DFT results

Task: estimate the GGA-PBEsol result for strontium trisulfide in Aea2.
Answer: unit cell volume (16 atoms) 384.1 Å³ and volume per atom 24.01 Å³

Q: What does r²SCAN give for Pd1 S6 Zr3 in P31m?
A: The unit cell volume (10 atoms) is 218.1 Å³ and the volume per atom is 21.81 Å³.

Task: estimate the LAK result for Al2 N1 P1 in P-4m2.
Answer: unit cell volume 59.81 Å³ and number of atoms in the cell 4

Task: estimate the LDA result for Te6 W2 Zr1 in P-31m.
Answer: unit cell volume (Z = 1) 224.5 Å³

Task: estimate the GGA-PBE result for Ca3 Mn2 O7 in Cmcm.
Answer: unit cell volume (Z = 4) 546.5 Å³ and volume per atom 11.38 Å³

Task: estimate the r²SCAN result for Ca1 Nb2 O6 Sr1 in Fm-3m.
Answer: unit cell volume 518.8 Å³, number of atoms in the cell 40 and volume per atom 12.97 Å³

Task: estimate the HSE12s result for Al1 Ir1 Mo6 in Pm-3.
Answer: unit cell volume 119.2 Å³ and number of atoms in the cell 8

Task: estimate the LDA result for Al2 Ba1 Cd2 in I4/mmm.
Answer: unit cell volume (Z = 2) 240.2 Å³ and volume per atom 24.02 Å³

Q: What does r²SCAN give for Sc2GeN in P63/mmc?
A: The unit cell volume is 122.6 Å³ and the number of atoms in the cell is 8.

Task: estimate the SevenNet-l3i5 (machine-learned potential) result for In6Al2PtO8 in Fm-3m.
Answer: unit cell volume (68 atoms) 1029 Å³ and volume per atom 15.14 Å³

Q: What does GGA-PBEsol give for InPtZn in Imma?
A: The unit cell volume (Z = 4) is 202.0 Å³ and the volume per atom is 16.83 Å³.

Q: What does r²SCAN give for Bi1 Cd1 Cl6 K1 in P312?
A: The unit cell volume is 283.6 Å³ and the number of atoms in the cell is 9.

Task: estimate the r²SCAN result for F4 K1 Tb1 in I4_1/amd.
Answer: unit cell volume (Z = 4) 361.4 Å³ and volume per atom 15.06 Å³

Q: What does PET-OMAD-S (machine-learned potential) give for Al2 Ga1 N5 Sc2 in R3m?
A: The unit cell volume (hexagonal axes, 30 atoms) is 363.8 Å³.

Q: What does r²SCAN give for Al12 Ga3 Zn1 in P4/mmm?
A: The unit cell volume is 255.8 Å³ and the number of atoms in the cell is 16.

Task: estimate the HSE12s result for WZnAl2 in Fmmm.
Answer: unit cell volume 234.1 Å³, number of formula units Z 4 and volume per atom 14.63 Å³

Task: estimate the AM05 result for Ge2 Pb1 Si1 in P-4m2.
Answer: unit cell volume (4 atoms) 105.9 Å³

Q: What does r²SCAN give for Fe3 Sc2 Si3 in P4/nmm?
A: The unit cell volume is 232.6 Å³, the number of atoms in the cell is 16 and the volume per atom is 14.54 Å³.

Q: What does r²SCAN give for bismuth scandium oxide in R3c?
A: The unit cell volume (hexagonal axes, 30 atoms) is 413.7 Å³.

Q: What does SevenNet-l3i5 (machine-learned potential) give for chalcopyrite zinc germanium diarsenide?
A: The unit cell volume is 377.1 Å³, the number of atoms in the cell is 16 and the volume per atom is 23.57 Å³.

Q: What does r²SCAN give for Chevrel phase EuMo6S8?
A: The unit cell volume (hexagonal axes, Z = 3) is 848.7 Å³.

Q: What does GGA-PBEsol give for ZrSi3O8 in C2/m?
A: The unit cell volume (24 atoms) is 216.5 Å³ and the volume per atom is 9.020 Å³.

Task: estimate the PET-OMAD-S (machine-learned potential) result for GaAl5N4P2 in P3m1.
Answer: unit cell volume 159.1 Å³ and number of formula units Z 1

Task: estimate the Stillinger-Weber (force field) result for CdZnSSe in R3m.
Answer: unit cell volume (hexagonal axes) 565.9 Å³ and number of atoms in the cell 24

Q: What does MACE-MPA-0 (machine-learned potential) give for In1 N3 Sc1 Y1 in I4mm?
A: The unit cell volume (12 atoms) is 158.8 Å³.

Task: estimate the GGA-PBE result for thallium(I) tetrachloroaluminate in I4/mcm.
Answer: unit cell volume 647.3 Å³ and number of formula units Z 4

Task: estimate the r²SCAN result for Mn2 Pd1 in I4/mmm.
Answer: unit cell volume 89.28 Å³, number of atoms in the cell 6 and volume per atom 14.88 Å³

Q: What does MACE-MPA-0 (machine-learned potential) give for Al1 La2 Pt1 Si2 in Imm2?
A: The unit cell volume (12 atoms) is 274.0 Å³ and the volume per atom is 22.84 Å³.

Task: estimate the GGA-PBEsol result for Li2LuBiTe4 in P2/m.
Answer: unit cell volume (8 atoms) 221.3 Å³

Task: estimate the r²SCAN result for WC-type vanadium(III) nitride.
Answer: unit cell volume (Z = 1) 17.05 Å³ and volume per atom 8.524 Å³

Task: estimate the r²SCAN result for Sr2RhGa in R3m.
Answer: unit cell volume (hexagonal axes) 395.5 Å³, number of atoms in the cell 12 and volume per atom 32.96 Å³

Task: estimate the GGA-PBEsol result for copper(II) metavanadate in Amm2.
Answer: unit cell volume 259.2 Å³, number of formula units Z 2 and volume per atom 14.40 Å³